Within r2SCAN, BiTa7O19 [P-6c2] is found to have an electron polaron level below the CBM of 0.56 eV and an energy gain on self-trapping of an excess electron of 0.20 eV.
orthorhombic lutetium tungstate was studied in r2SCAN, where its electron polaron level below the CBM equals 2.25 eV and its energy gain on self-trapping of an excess electron equals 0.81 eV.
Within r2SCAN, triclinic magnesium pyrovanadate is found to have an electron polaron level below the CBM of 1.76 eV, an energy gain on self-trapping of an excess electron of 0.83 eV and an E$_{ST}$ (electron localised on a metal or metalloid) of 0.83 eV.
YBi$_3$O$_6$ [R-3] was studied in r2SCAN, where its electron polaron level below the CBM equals 2.11 eV, its energy gain on self-trapping of an excess electron equals 0.74 eV and its E$_{CBM}$ − E$_{level}$ for an electron self-trapped on bismuth equals 2.11 eV.